DFT results

At the SCAN level, La2RuIrO7 (Imma) shows a net moment of 0.00 μB/atom.
According to r2SCAN+rVV10, Ag2HgGeTe4 (I-42m) has a net moment of 0.00 μB/atom.
According to r2SCAN+D3(BJ)-ATM, CaCuF6 (R-3) has a net moment of 0.12 μB/atom.
At the r²SCAN level, Fr4Rb3F8 (C2/m) shows a net moment of 0.07 μB/atom.
According to r²SCAN, Cu3S2 (P-42_1m) has a net moment of 0.13 μB/atom.
At the r²SCAN level, Sr2MnPt3As4 (P-4m2) shows a net moment of 0.42 μB/atom.
According to PBE0, TlNbO4 (P2/c) has a net moment of 0.00 μB/atom.
At the r²SCAN level, Mn8Co10NiPd (I4/mmm) (+2.4% biaxial strain in the (001) plane) shows a net moment of 1.91 μB/atom.
At the r²SCAN level, Zr15N16 (P-1) shows a net moment of 0.00 μB/atom.
According to r²SCAN, Ta4CoBe (P4/mcc) has a net moment of 0.00 μB/atom.
According to r²SCAN, YMn2B6 (Immm) has a net moment of 0.00 μB/atom.
At the r²SCAN level, La5Sn3Br (P63/mcm) shows a net moment of 0.22 μB/atom.
According to r²SCAN, YMgFe (C2/m) has a net moment of 0.65 μB/atom.
At the optB88-vdW level, CsRbIrCl4Br2 (I-4m2) (+2.4% biaxial strain in the (001) plane) (remark: doubtful: the smearing may have much effect on the result) shows a net moment of 0.00 μB/atom.
At the r²SCAN level, Y2AgIn3 (Fmmm) shows a net moment of 0.07 μB/atom.
At the r2SCAN+U level, MgAm6WO12 (R-3) shows a net moment of 0.00 μB/atom.